Computed values

N-type carriers in Mg2CdO3 (magnesium cadmium oxide) in No. 164 was studied in r²SCAN + spin-orbit coupling, where its Seebeck coefficient at 300 K (doping 1e+18 per cm³) equals -350 μV/K, its Seebeck coefficient at 300 K (doping 1e+19 per cm³) equals -166 μV/K and its Seebeck coefficient at 300 K (doping 1e+20 per cm³) equals -47 μV/K.
amorphous Si0.71Ca0.29O0.78N0.62 was studied in r²SCAN with HSE06's shift (remark: a learned potential made the glass), where its calculated Tauc gap equals 4.988 eV and its refractive index at 633 nm equals 1.779.
La3Zn2Si4 (lanthanum zinc silicide) in No. 12 was studied in r2SCAN, where its energy of formation equals -0.77 eV/atom.
Ti2Ta2CN3 in No. 6 was studied in r2SCAN, where its net moment equals 0.28 μB/atom.
tetragonal Ga2AsP (001) [zincblende (100)] on a TiO2 (112) (I4_1/amd) substrate was studied in r²SCAN+rVV10 with HSE06 band edges, where its valence offset (film less substrate) equals 3.32 eV and its conduction offset (film less substrate) equals 1.48 eV.
Within r2SCAN, Ta2Au in I4/mmm is found to have a states at the Fermi level per eV per atom of its element (Ta 5d) of 0.60 and a states at the Fermi level per eV per atom of its element (Au 5d) of 0.10.
CaTlInSb2 (calcium thallium indium antimonide) in No. 166 (start: HSE06) was studied in G0W0 from HSE06 with spin-orbit coupling, where its margin of the class by G0W0 equals 0.41 eV, its inversion energy by G0W0 (negative if inverted) equals -0.41 eV and its lasting inversion energy by G0W0 equals -0.41 eV.
Within r2SCAN, intermetallic NiPdPt2 in No. 123 is found to have an electrons per atom (filled shells, Ni 3d) of 8.7, a band centre from the Fermi level (filled shells, Ni 3d) of -2.34 eV, an electrons per atom (filled shells, Pd 4d) of 9.3, a band centre from the Fermi level (filled shells, Pd 4d) of -2.70 eV, an electrons per atom (filled shells, Pt 5d) of 9.0 and a band centre from the Fermi level (filled shells, Pt 5d) of -3.40 eV.
Within r2SCAN, intermetallic LaAgZn2 in No. 63 is found to have a unscreened plasma energy of free electrons of 3.82 eV, a least unscreened plasma energy over polarisations of 3.42 eV, a lowest plasmon of 11.79 eV, a plasmonic quality −ε1/ε2 at 633 nm of 0.43, a sunlight absorbed by an opaque piece of 36 % and a daylight through a 10 nm film of 26 %.
Be8BC2N in No. 123 was studied in HSE06, where its calculated least direct gap equals 0.13 eV.
Within r²SCAN + spin-orbit coupling, n-type carriers in CuVO4 (copper vanadium oxide) in No. 74 (remark: The undoped crystal's own electrons and holes change the coefficient by 10 μV/K or more up to 10²⁰ per cm³ at 600 K and up to 10²⁰ at 900 K, and the second set's often at heavier doping and lower temperature too. Those values, of which some even have their sign reversed, hang on the gap, and on giving electrons and holes the same relaxation time. r2SCAN usually makes a gap too narrow. HSE06 gives these bands a gap of 1.88 eV) is found to have a Seebeck coefficient at 300 K (doping 1e+18 per cm³) of -750 μV/K, a Seebeck coefficient at 300 K (doping 1e+19 per cm³) of -558 μV/K, a Seebeck coefficient at 300 K (doping 1e+20 per cm³) of -359 μV/K and a Seebeck coefficient at 300 K (doping 1e+21 per cm³) of -160 μV/K.
Within r²SCAN+U, Mg14AlCrO16 (magnesium aluminum chromium oxide) in No. 47 is found to have a largest spin moment within a sphere of 3.55 μB.